Crystal  Space group  Theory  Result
Ca3Sc2(SeO3)6  R-3c  r2SCAN  hole mass (in the ab plane) 34 m_e; hole mass (along c) 12 m_e
Bi2PdO5  Pnma  r2SCAN  hole mass (along b) 1.6 m_e; hole mass (along c) 11 m_e; hole mass (along a) 11 m_e
RbBi2Br7  P-1  r2SCAN+rVV10  hole mass (at 23° from [110]) 3.9 m_e; hole mass (at 12° from [1−10]) 4.5 m_e; hole mass (at 13° from the normal to the ab plane) 6.8 m_e
Ra2MnPuO6  Fmmm  r2SCAN+U  hole mass (along a) 1.4 m_e; hole mass (along b) 1.9 m_e
Li2UGeTe4  P2/m  r2SCAN+rVV10  hole mass (along b) 0.30 m_e; hole mass (at 4° from [101]) 2.6 m_e; hole mass (at 7° from [10−1]) 14 m_e
CaPbSn2Cl8  P-1  r2SCAN+rVV10  hole mass (at 13° from [1−10]) 1.1 m_e; hole mass (at 11° from the normal to the ab plane) 1.4 m_e; hole mass (at 15° from [110]) 4.7 m_e
FrLiCdTe2  I-4m2  r2SCAN+rVV10  hole mass (in the ab plane) 1.2 m_e; hole mass (along c) 1.8 m_e
RbPaH2Cl8  P-1  r2SCAN+rVV10  hole mass (at 3° from [1−1−1]) 2.2 m_e; hole mass (at 16° from [101]) 7.3 m_e; hole mass (at 17° from [11−1]) 14 m_e
InHfTaO6  P-31c  r2SCAN  hole mass (in the ab plane) 7.6 m_e; hole mass (along c) 0.98 m_e
MgCoMn3O8  R-3m  r2SCAN+U  hole mass (in the ab plane) 2.7 m_e; hole mass (along c) 34 m_e
RbSrCrO4  P21/m  r2SCAN+U  hole mass (along b) 4.0 m_e
Ag2MnPuO6  R-3  r2SCAN  hole mass (in the ab plane) 4.1 m_e; hole mass (along c) 3.4 m_e
C26H24N2O4  P-1  r2SCAN+rVV10  hole mass (at 2° from [1−11]) 2.2 m_e; hole mass (at 8° from [110]) 7.3 m_e; hole mass (at 23° from [1−1−1]) 13 m_e
orthorhombic YFeO3  -  r2SCAN+U  hole mass (along a) 2.3 m_e; hole mass (along c) 2.5 m_e; hole mass (along b) 3.2 m_e
KSrBeCl5  C2/c  r2SCAN+rVV10  hole mass (along a) 2.9 m_e; hole mass (along b) 9.5 m_e; hole mass (normal to the ab plane) 16 m_e
PmAsO4  I41/amd  r2SCAN  hole mass (in the ab plane) 2.5 m_e; hole mass (along c) 5.6 m_e
delafossite AgCoO2  R-3m  r2SCAN+U  hole mass (in the ab plane) 2.4 m_e; hole mass (along c) 2.8 m_e
AgAlSiS4  I-4  r2SCAN  hole mass (in the ab plane) 2.0 m_e; hole mass (along c) 3.2 m_e
Rb2K2BeP2  R-3m  r2SCAN+rVV10  hole mass (in the ab plane) 2.6 m_e; hole mass (along c) 2.8 m_e
Li5TiP3  C2/c  r2SCAN  hole mass (along b) 0.75 m_e; hole mass (at 2° from c) 0.93 m_e; hole mass (at 2° from the normal to the bc plane) 3.3 m_e
RbHgBeF6  C2  r2SCAN  hole mass (at 12° from a) 14 m_e; hole mass (at 12° from the normal to the ab plane) 21 m_e
RbTl2UBr8  P2/m  r2SCAN+rVV10  hole mass (normal to the ab plane) 4.1 m_e; hole mass (along b) 5.6 m_e; hole mass (along a) 8.6 m_e
Li8CuN3  C2/m  r2SCAN  hole mass (along b) 1.3 m_e; hole mass (at 16° from a) 2.3 m_e; hole mass (at 16° from the normal to the ab plane) 3.3 m_e
TlUSbO6  Imma  r2SCAN  hole mass (along b) 1.4 m_e; hole mass (along a) 2.7 m_e; hole mass (along c) 4.9 m_e
Mg5I2O12  P1  r2SCAN  hole mass (at 14° from c) 16 m_e; hole mass (at 12° from b) 26 m_e
MgV(CO3)2  R-3  r2SCAN+U  hole mass (in the ab plane) 36 m_e
Na2SrNp2O7  I4/mmm  r2SCAN  hole mass (in the ab plane) 2.1 m_e
NH4Al(CO3)(OH)2  Pnma  r2SCAN+rVV10  hole mass (along a) 2.9 m_e; hole mass (along c) 5.5 m_e; hole mass (along b) 16 m_e
Ca(SCN)2  C2/c  r2SCAN  hole mass (at 38° from a) 0.77 m_e; hole mass (along b) 1.3 m_e; hole mass (at 38° from the normal to the ab plane) 13 m_e
TmLuS2Br2  Pmm2  r2SCAN+rVV10  hole mass (along b) 0.37 m_e; hole mass (along a) 0.76 m_e; hole mass (along c) 5.3 m_e
C17H15NO2S  P-1  r2SCAN+rVV10  hole mass (at 21° from the normal to the ac plane) 4.5 m_e; hole mass (at 13° from c) 8.2 m_e; hole mass (at 11° from the normal to the bc plane) 45 m_e
Ba2Ti5O9  Pmm2  r2SCAN+U  hole mass (along c) 0.74 m_e; hole mass (along b) 0.94 m_e; hole mass (along a) 2.0 m_e